| formula | space group | case | functional | result |
|---|---|---|---|---|
| Ba₂AlAsO₆ | Fm3̄m, cubic | - | GGA-PBEsol | shear modulus (VRH average) 105.7 GPa; VRH Young's modulus 261.5 GPa; C11 242.4 GPa; C12 127.8 GPa; C44 159.0 GPa |
| TiVSe₃ | R3̄, rhombohedral | - | r2SCAN shifted to the HSE06 gap | calculated excess of the optical onset over the energy gap 0.13 eV; direct absorption edge (α = 10 μm⁻¹) 1.07 eV; α_direct at λ = 589 nm 32 per μm; ideal solar cell efficiency for a 0.5 μm thick absorber with direct absorption only 26.0 % |
| (Lu₀.₂₅Gd₀.₇₅)₂O₃ | Ia3̄, cubic | random solid solution | r2SCAN meta-GGA | mixing enthalpy 6.9 meV atom⁻¹; interaction parameter of mixing Ω_mix 0.092 eV per shared site; net spin magnetization 0.00 μ_B/atom; density 8.08 g/cm³; excess volume relative to Vegard's law 0.0 % |
| CdZnSi2P4 | I-4 | - | HSE06 with spin-orbit coupling where it matters, at 300 K | HSE06 hole DOS mass 0.76 m₀ |